AlGe (Cm); PET-MAD-S 1.6 (machine-learned potential); cell volume (8 atoms) 165.6 Å³; volume per atom 20.70 Å³
Cd2HgCl6 (C2/m); PBE+D3(BJ); conventional cell volume (Z = 2) 456.5 Å³; volume per atom 25.36 Å³